Ba6CmO8 (space group Fm-3m) | r2SCAN meta-GGA | sizes of spin moments (with spin-orbit coupling, Cm): 5.35 μB | net spin moment (with spin-orbit coupling): 5.82 μB per formula unit
BaLaPt₈B₂ (space group P6/mmm, no. 191), neutral missing B atom, 36-atom cell, from the pure elements | DFT (PBEsol) | formation energy: 1.11 eV
Sr₂CaZn₉ (space group R3̄m, no. 166) | r2SCAN meta-GGA | field gradient Vzz (Sr): -0.49 ×10²¹ V/m² | field gradient's asymmetry (Sr): 0.00 | quadrupole coupling size (Sr): 3.58 MHz | highest NQR line (Sr): 0.596 MHz | field gradient Vzz (Ca): 1.59 ×10²¹ V/m² | field gradient's asymmetry (Ca): 0.00
RbK2Rh3F12 (space group R-3m) | r2SCAN meta-GGA | electrons per atom (filled shells, F 2p): 5.6 | band centre from the valence band top (filled shells, F 2p): -4.28 eV
LaRh₄In (space group F4̄3m, no. 216) | r2SCAN meta-GGA | reflectance (450 nm): 59 % | reflectance (550 nm): 66 % | reflectance (633 nm): 64 % | reflectance (650 nm): 65 %
C₆H₆O₄ (space group P2₁/m, no. 11) | r2SCAN+rVV10 | energy above hull: 415 meV/atom | cohesive energy: 4.79 eV/atom | density: 1.66 g/cm³
m-ZrO₂, pair made of Hf at the Zr position and N at the O position | PBE0 | transition level above valence band (+4/+2): 1.85 eV | transition level above valence band (+2/-1): 2.21 eV
Ag₂O₃ (010) contacted by PaN (100) | r2SCAN+rVV10 with HSE06 band edges (remark: this method failed a lab check: a barrier's change between two metals on one substrate) | electron barrier: 0.36 eV | hole barrier: 1.34 eV
RbK5P2 (space group P3m1) | r2SCAN meta-GGA | lowest optical phonon at the zone centre (negative if imaginary): 51.37 cm⁻¹
Sc₂ZrGa₄ (space group Immm, no. 71) | r2SCAN meta-GGA | formation energy: -0.64 eV per atom
polar LiOsO₃ | r2SCAN meta-GGA | field gradient Vzz (Li): 0.138 ×10²¹ V/m² | field gradient's asymmetry (Li): 0.00 | quadrupole coupling size (Li): 0.133 MHz | highest NQR line (Li): 0.066 MHz | field gradient Vzz (O): 8.54 ×10²¹ V/m² | field gradient's asymmetry (O): 0.21
Ag₂ZnGeS₂Se₂ (space group Fmm2, no. 42) | DFT (PBEsol) (remark: without LO-TO splitting) | highest zone-center phonon frequency: 338 cm⁻¹
KAc₅Se₈ (space group I4̄, no. 82) | r2SCAN+rVV10 | calculated band gap: 2.42 eV
Ca₂Pd₃Ga₂ (space group C2/m, no. 12) | r2SCAN meta-GGA | colour CIELAB (L*): 77 | colour CIELAB (a*): 2 | colour CIELAB (b*): 10 | colour CIELAB (C*): 10
AlTaO₄ (space group C2/m, no. 12), H interstitial, in the growth that favours it most | r2SCAN with HSE06 band edges | formation energy with Fermi level in mid gap: 0.46 eV
Ag₃Zn₂F₈ (space group C2/m, no. 12) | HSE06 hybrid DFT | sizes of the largest moments within atomic spheres (Ag): 0.31 μB | sizes of the largest moments within atomic spheres (F): 0.12 μB
SrIrGa₃ (space group I4mm, no. 107) | r2SCAN meta-GGA | formation energy: -0.56 eV per atom
Y₃IrIn₃Ge₂ (space group P6̄2m, no. 189) | r2SCAN meta-GGA | permittivity at 633 nm (ε1): 10 | permittivity at 633 nm (ε2): 23
BaSr₂Ga₂Si₂ (space group Immm, no. 71) | r2SCAN meta-GGA | elastic constant (C44): 33.3 GPa | elastic constant (C55): 30.0 GPa | elastic constant (C66): 38.3 GPa
HfW₂ (110)/AlSb (110) junction | r2SCAN+rVV10 | shortest distance across: 2.65 Å | interface dipole: -0.05 eV
orthorhombic TbMnO₃ | DFT (PBEsol) | formation energy: -2.71 eV per atom
ZnIn₂Se₄ (space group P4̄2m, no. 111) | DFT-LDA | lowest optical phonon at the zone centre (negative if imaginary): 51.12 cm⁻¹
CaNi₃P₂ (space group C2/m, no. 12) | r2SCAN meta-GGA | volume: 13.4 Å³ per atom
La₂ScGe₂ (space group P4/mbm, no. 127) | r2SCAN meta-GGA | resistivity times mean free path along worst axis: 52.0 ×10⁻¹⁶ Ω m² | spin polarisation of current: 17 %
Pd5PtAl6 (space group Immm) | r2SCAN meta-GGA | interband ε2 (3 eV): 8.9 | interband ε2 (5 eV): 5.4
alpha-HfW₂O₈, Cl at the O position, site 4a at 0.48 0.48 0.48 | r2SCAN with HSE06 band edges (remark: further charges may be stable) | transition level above valence band (+1/0): 3.87 eV | transition level below conduction band (+1/0): 1.57 eV
MoNi₂ (space group Fd3̄m, no. 227), on the lattice of NbNi2 | HSE06 hybrid DFT | calculated band gap: 0.00 eV
CuScTeO₆ (space group P4₂nm, no. 102) | HSE06 hybrid DFT | calculated band gap: 1.95 eV
Yb₂Pd₃AuSi₄ (space group P4̄m2, no. 115) | r2SCAN meta-GGA | resistivity times mean free path along worst axis: 14.0 ×10⁻¹⁶ Ω m²
Y2RhGa3 (space group Cm) | r2SCAN meta-GGA | reflectance (450 nm): 48 % | reflectance (550 nm): 49 % | reflectance (633 nm): 55 % | reflectance (650 nm): 56 %
Ca₂WO₅ (space group C2, no. 5) | mBEEF | formation energy: -2.93 eV per atom
Mn₂CoAl (space group F4̄3m, no. 216) | N12 (remark: doubtful; without LO-TO splitting) | highest zone-center phonon frequency: 434 cm⁻¹